Simulation summary

- MgPbGe₂N₄ [Cm]: SevenNet-0 (machine-learned potential) unit cell volume (Z = 2) 230.5 Å³, volume per atom 14.40 Å³